1. Sr₂NdIn (Fm3̄m, cubic): MACE-MPA-0 (machine-learned potential) conventional cell volume 585.1 Å³, number of formula units Z 4
2. MgGe₂ (R3̄m, rhombohedral): MS1 conventional cell volume (hexagonal axes) 186.8 Å³, number of atoms in the cell 9, volume per atom 20.75 Å³
3. Ta₈HfVB₁₂ (C2/m, monoclinic): GGA-PBEsol conventional cell volume (44 atoms) 460.8 Å³, volume per atom 10.47 Å³
4. ZrHfN₂ (P6̄m2, hexagonal): GGA-PBEsol conventional cell volume 46.28 Å³, number of atoms in the cell 4
5. Rb₃U₂TiS₆ (C2/m, monoclinic): r²SCAN+rVV10 conventional cell volume (24 atoms) 626.2 Å³
6. CsCu₂ICl₂ (Cmcm, orthorhombic): r²SCAN+rVV10 conventional cell volume 661.4 Å³, number of atoms in the cell 24
7. TiNbV (P4/nmm): r²SCAN+rVV10 conventional cell volume 96.27 Å³, number of formula units Z 2
8. WGe (P6̄m2, hexagonal): r²SCAN conventional cell volume 31.70 Å³, number of atoms in the cell 2
9. 1T-TiTe2 (P-3m1): r²SCAN+D4 conventional cell volume (Z = 1) 83.10 Å³
10. TiSiC₂ (R3m, rhombohedral): PET-MAD-S 1.6 (machine-learned potential) conventional cell volume (hexagonal axes, Z = 3) 140.1 Å³
11. Ca₂Ni(OH)₆ (P2₁/c, monoclinic): r²SCAN+U conventional cell volume 255.6 Å³, number of formula units Z 2
12. Li5SeS2 (C2/m): r²SCAN conventional cell volume 541.8 Å³, number of atoms in the cell 32
13. Ru₇Pt (P6̄m2, hexagonal): vdW-DF2 conventional cell volume 121.3 Å³, number of atoms in the cell 8, volume per atom 15.17 Å³
14. Na₃U₂NpS₆ (C2/m, monoclinic): r²SCAN conventional cell volume 573.4 Å³, number of formula units Z 2
15. V₂MoZn (Immm, orthorhombic): GGA-PBEsol conventional cell volume 109.0 Å³, number of atoms in the cell 8
16. CsCl-type TlI: GGA-PBE conventional cell volume 78.33 Å³, number of atoms in the cell 2